With r2SCAN+U, we obtain for Ca2NiPtO6 (space group P2_1/c) a mean phonon frequency of 320 cm-1, a Debye temperature of the mean phonon frequency of 614 K, a widest phonon gap of 20 cm-1, a zero point energy of 59.5 meV/atom and an isochoric specific heat at 298 K of 0.466 J/(g K). Calculations on NaGdO2 (space group I4_1/amd) with r²SCAN yield a mean phonon frequency (Na) of 207 cm-1, a mean phonon frequency (Gd) of 141 cm-1 and a mean phonon frequency (O) of 359 cm-1. With r²SCAN, we obtain for tricopper silicide (Cu3Si) (space group Pm-3m) a mean phonon frequency (Cu) of 162 cm-1 and a mean phonon frequency (Si) of 253 cm-1. Calculations on BaSeS3 (space group Pnma) with r2SCAN+rVV10 yield a mean phonon frequency (Ba) of 76 cm-1, a mean phonon frequency (Se) of 182 cm-1 and a mean phonon frequency (S) of 203 cm-1. With r2SCAN+rVV10, we obtain for Sr2ZnSbP (space group Cmc2_1) a mean phonon frequency (Sr) of 107 cm-1, a mean phonon frequency (Zn) of 141 cm-1, a mean phonon frequency (Sb) of 107 cm-1 and a mean phonon frequency (P) of 226 cm-1. With r²SCAN, we obtain for triclinic CaGe2O5 a mean phonon frequency (Ca) of 219 cm-1, a mean phonon frequency (Ge) of 292 cm-1 and a mean phonon frequency (O) of 482 cm-1. With r²SCAN, we obtain for LaRhIn (space group P-62m) a mean phonon frequency (La) of 92 cm-1, a mean phonon frequency (Rh) of 86 cm-1 and a mean phonon frequency (In) of 109 cm-1. Calculations on melilite-type Eu2MgSi2O7 with r²SCAN yield a mean phonon frequency of 420 cm-1, a Debye temperature of the mean phonon frequency of 807 K, a widest phonon gap of 184 cm-1, a zero point energy of 78.2 meV/atom and an isochoric specific heat at 298 K of 0.425 J/(g K). Calculations on Cs3Cr2Br9 (space group P63/mmc) with r2SCAN+U+rVV10 yield a mean phonon frequency (Cs) of 55 cm-1, a mean phonon frequency (Cr) of 230 cm-1 and a mean phonon frequency (Br) of 106 cm-1. With r²SCAN, we obtain for MgSbF6 (space group R-3) a mean phonon frequency (Mg) of 328 cm-1, a mean phonon frequency (Sb) of 187 cm-1 and a mean phonon frequency (F) of 251 cm-1. With r2SCAN+rVV10, we obtain for BaYAgTe3 (space group Cmcm) a mean phonon frequency (Ag) of 84 cm-1, a mean phonon frequency (Ba) of 75 cm-1, a mean phonon frequency (Y) of 122 cm-1 and a mean phonon frequency (Te) of 99 cm-1. With r2SCAN+rVV10, we obtain for BaSrAgSb (space group F-43m) a mean phonon frequency (Ba) of 80 cm-1, a mean phonon frequency (Sr) of 89 cm-1, a mean phonon frequency (Ag) of 52 cm-1 and a mean phonon frequency (Sb) of 87 cm-1. Calculations on CaCrF4 (space group I4/mcm) with r2SCAN+U yield a mean phonon frequency (Ca) of 229 cm-1, a mean phonon frequency (Cr) of 238 cm-1 and a mean phonon frequency (F) of 282 cm-1. Calculations on GaGeMoO6 (space group P4_2nm) with r2SCAN+U yield a mean phonon frequency (Ga) of 228 cm-1, a mean phonon frequency (Ge) of 269 cm-1, a mean phonon frequency (Mo) of 267 cm-1 and a mean phonon frequency (O) of 493 cm-1. With r²SCAN, we obtain for barium calcium tungsten oxide (Ba2CaWO6) (space group I4/m) a mean phonon frequency (Ba) of 92 cm-1, a mean phonon frequency (Ca) of 265 cm-1, a mean phonon frequency (W) of 190 cm-1 and a mean phonon frequency (O) of 386 cm-1. Calculations on Sr2CaBi2 (space group P-3m1) with r2SCAN+rVV10 yield a mean phonon frequency (Sr) of 104 cm-1, a mean phonon frequency (Ca) of 120 cm-1 and a mean phonon frequency (Bi) of 68 cm-1. Calculations on AgTa3O8 (space group Ibam) with r²SCAN yield a mean phonon frequency (Ag) of 74 cm-1, a mean phonon frequency (Ta) of 181 cm-1 and a mean phonon frequency (O) of 468 cm-1. Calculations on Ca2PtN2 (space group I4/mmm) with r²SCAN yield a mean phonon frequency of 281 cm-1, a Debye temperature of the mean phonon frequency of 539 K, a widest phonon gap of 243 cm-1, a zero point energy of 52.2 meV/atom and an isochoric specific heat at 298 K of 0.344 J/(g K).